{"compound": "SrCo2Ga3Al6", "space_group": "P6/mmm", "system": "(10-10) surface, no spin", "method": "DFT-r2SCAN", "surface energy [J m⁻²]": 1.29}
{"compound": "Nb5VS8", "space_group": "Pbam", "method": "DFT-r2SCAN", "largest local moment [μ_B]": 2.18, "magnetization [T]": 0.00, "magnitude of the spin polarization at the Fermi level [%]": 0.00, "energy gain of the FM state over the most stable alternative spin configuration [meV per magnetic atom]": -149}
{"compound": "RuO2F", "space_group": "Pnna", "system": "evaluated at temperature T = 600 K", "method": "DFT-r2SCAN", "phonon thermal conductivity along the a axis [W/mK]": 7.0, "κ_lat (b axis) [W/mK]": 3.2, "c-axis phonon thermal conductivity k_ph [W/mK]": 3.7}
{"compound": "C14H14O3", "space_group": "P-1", "method": "r2SCAN+rVV10", "stiffness coefficient c44 [GPa]": 5.0, "stiffness coefficient c55 [GPa]": 5.0, "stiffness coefficient c66 [GPa]": 5.6, "stiffness coefficient c14 [GPa]": 1.0, "stiffness coefficient c15 [GPa]": 2.1, "stiffness coefficient c16 [GPa]": -0.6}
{"compound": "FePS", "space_group": "Pmn2_1", "method": "DFT-r2SCAN", "bare conduction-electron plasma energy E_p [eV]": 1.53, "minimum unscreened plasma energy over polarizations [eV]": 0.95, "lowest bulk plasmon energy [eV]": 22.45, "solar absorptance of an opaque sample [%]": 57, "VLT (10 nm film) [%]": 29, "hyperbolic bandwidth [eV]": 0.00}
{"compound": "InGa2SnS6", "space_group": "C2/c", "method": "DFT-r2SCAN", "heat of formation [eV per atom]": -0.65}
{"compound": "Bi3O2(PO4)2", "space_group": "P-1", "method": "DFT-HSE06", "maximum absolute local magnetic moment on O (atomic-sphere integration) [μ_B]": 0.35}
{"compound": "Ba5Dy8Zn4O21", "space_group": "I4/m", "method": "DFT-r2SCAN", "dimensionless Fröhlich coupling strength for electrons": 4.24, "electron polaron binding energy E_p [meV]": 266, "hole–LO-phonon Fröhlich coupling α_h": 3.60, "h⁺ polaron binding energy [meV]": 224, "mean longitudinal optical phonon energy [meV]": 59}
{"compound": "ZnNiAlO4", "space_group": "C2/c", "system": "at 300 K", "method": "r2SCAN+U", "force from third-order IFCs as % of that from second-order IFCs at classical thermal displacements": 14, "percentage of the inverse lifetime of heat-carrying phonons due to four-phonon collisions": 3, "tunnelling contribution as a percentage of thermal conductivity": 2}
{"compound": "Fe4CoNi15", "space_group": "P4/mmm", "system": "-1% uniaxial deformation along [110]", "method": "DFT-r2SCAN", "DOS within ~0.4 eV of E_F [states/eV per atom]": 0.706, "spin polarisation near the Fermi level [%]": -59.95, "largest atomic spin magnetic moment [μ_B]": 3.210, "strain energy [meV per atom]": 1.074, "σ (uniaxial, tension positive) [GPa]": -3.309}
{"compound": "Na3SbSe3", "space_group": "P2_13", "method": "DFT-HSE06", "theoretical bandgap energy [eV]": 2.71}
{"compound": "Li2Ba2SbAs", "space_group": "P-6m2", "system": "C on As's site, in the growth that favours it most", "method": "r2SCAN+rVV10 with HSE06 band edges", "formation energy in the +3 charge state with the Fermi level at the valence band maximum [eV]": 3.03, "formation energy in the +2 charge state with the Fermi level at the valence band maximum [eV]": 2.62, "formation energy in the +1 charge state with the Fermi level at the valence band maximum [eV]": 2.99, "formation energy in the 0 charge state with the Fermi level at the valence band maximum [eV]": 2.99, "formation energy in the -1 charge state with the Fermi level at the valence band maximum [eV]": 3.81}
{"compound": "PtTe2O8", "space_group": "C2/m", "method": "HSE06+BSE", "excitation energy of the lowest-lying bright excitonic state [eV]": 2.653}
{"compound": "B20 RuGe", "space_group": "P2_13", "system": "substitutional Ga on the Ge site (GaGe)", "method": "r2SCAN with HSE06 band edges", "(-/0) defect level above the top of the valence band [eV]": 0.01, "(-/0) defect level below the bottom of the conduction band [eV]": 0.60}
{"compound": "CaSnI4", "space_group": "C2/m", "system": "evaluated at temperature T = 300 K", "method": "r2SCAN+rVV10", "median group velocity of heat-carrying phonons along the direction of highest thermal conductivity [km s⁻¹]": 1.1, "median τ_ph (heat carriers, highest-κ direction) [ps]": 7.3}
{"compound": "BaHfF6 (barium hexafluorohafnate)", "space_group": "R-3m", "method": "DFT-r2SCAN", "distance to the convex hull [meV per atom]": 36, "E_coh per atom [eV per atom]": 5.86, "density ρ [g cm⁻³]": 5.78, "SOC-corrected formation energy [eV per atom]": -4.154}
{"compound": "Cs2SrI4", "space_group": "C2/m", "method": "r2SCAN+rVV10", "electron DOS mass m_de [m_e]": 0.69, "N_c at 300 K [cm^-3]": 1.4e+19, "energy separation between the two lowest conduction bands [eV]": 1.11, "hole effective mass m_h* [m_e]": 1.1, "density-of-states mass m_d* for holes [m_e]": 1.3, "300 K effective density of valence-band states N_V [cm^-3]": 3.8e+19}
{"compound": "Sr2SmNbO6", "space_group": "P21/c", "method": "DFT-r2SCAN", "stiffness coefficient c46 [GPa]": 8.5}
{"compound": "CsClO4", "space_group": "Pnma", "experimental value": "bulk modulus 15 GPa", "method": "DFT-r2SCAN", "linear pressure coefficient of E_g [meV/GPa]": 207, "theoretical volume deformation potential of the band gap a_V [eV]": -3.13, "theoretical change in the smallest direct energy gap per unit volumetric strain [eV]": -2.93, "K [GPa]": 15.1}
{"compound": "ordered Hf0.5Ti2.5N2O3", "space_group": "Cm", "system": "substitutional vanadium on the Ti site (site 2 of 5), sublattice concentration 1/15", "method": "DD-RSH-CAM", "theoretical maximum bandgap in the neighbourhood of the Fermi energy [eV]": 3.645, "theoretical ε(lowest unoccupied) − ε(highest occupied) [eV]": 3.645, "cell spin magnetic moment [μ_B]": 1, "largest atomic spin magnetic moment [μ_B]": 0.832}
{"compound": "L12 TaRh3", "space_group": "Pm-3m", "system": "-1.2% uniaxial deformation along [001]", "method": "DFT (LDA)", "lowest q = 0 optical phonon frequency ν_opt (minus sign if imaginary) [cm-1]": 133.6}
{"compound": "RbKTiMoN4", "space_group": "Pca2_1", "method": "DFT-r2SCAN", "density ρ [g cm⁻³]": 3.82, "formation energy ΔE_cp relative to the most competing phases [meV per atom]": -22, "E_coh per atom [eV per atom]": 4.80}
{"compound": "MnHfBr6", "space_group": "P-31c", "system": "evaluated at temperature T = 300 K", "method": "r2SCAN+U+rVV10", "lattice heat conductivity [W/mK]": 1.0, "k_L (no isotope scattering) [W/mK]": 1.0, "lattice thermal conductivity κ_L for 100 nm grains [W/mK]": 0.82, "phonon thermal diffusivity [mm²/s]": 0.75, "constant-volume volumetric heat capacity ρc_v [MJ/(m³ K)]": 1.35, "heat-capacity-weighted anharmonic phonon linewidth as a percentage of frequency": 3.8}
{"compound": "Sr2Zn3Ge", "space_group": "Pmm2", "method": "DFT-r2SCAN", "Sr 4d PDOS at E_F (states/eV/Sr atom)": 0.62, "Zn 3d PDOS at E_F (states/eV/Zn atom)": 0.007, "Ge 4s PDOS at E_F (states/eV/Ge atom)": 0.023, "Ge 4p PDOS at E_F (states/eV/Ge atom)": 0.37}
{"compound": "Ta2O5(100) contacted by TiAl3(112)", "method": "r2SCAN+rVV10 with HSE06 band edges", "remark": "this method failed a lab check: a barrier's change between two metals on one substrate", "electron barrier height [eV]": 0.344, "hole barrier height [eV]": 4.34}
{"compound": "ordered Cs0.4Rb0.6H", "space_group": "C2/m", "method": "r2SCAN + SOC", "VB spin splitting [meV]": 0.00, "valence-band spin-splitting constant [eV Å]": 0.00, "SOC-induced conduction-band spin splitting [meV]": 0.00, "conduction-band spin-splitting constant α [eV Å]": 0.00}
{"compound": "LaPdZn2", "space_group": "Cmcm", "method": "DFT-r2SCAN", "mean net atomic charge of La from Bader analysis [e]": 1.42, "mean net atomic charge of Pd from Bader analysis [e]": -1.04, "mean net atomic charge of Zn from Bader analysis [e]": -0.19}
{"compound": "C24H30Fe4O14", "space_group": "P-1", "method": "DFT-HSE06", "theoretical bandgap energy [eV]": 1.62}
{"compound": "La3Cu3Sb4", "space_group": "I-43d", "method": "DFT-r2SCAN", "remark": "without LO-TO splitting", "top zone-centre optical mode [cm-1]": 167}
{"compound": "CuCdGe2O6", "space_group": "C2/c", "method": "r2SCAN+U", "4p orbital population per Ge atom (occupied states)": 1.0, "DOS-weighted average of E − E_VBM over occupied Ge 4p states [eV]": -4.25, "2p orbital population per O atom (occupied states)": 5.1, "DOS-weighted average of E − E_VBM over occupied O 2p states [eV]": -2.56}
{"compound": "Ca2Bi2AlBO8", "space_group": "Cm", "method": "MACE-MPA-0+D3(BJ) (machine-learned potential)", "heat of formation [eV per atom]": -2.43}
{"compound": "SrVHTeO6", "space_group": "P2_1/c", "system": "evaluated at temperature T = 300 K", "method": "DFT-r2SCAN", "force from third-order IFCs as % of that from second-order IFCs at classical thermal displacements": 16}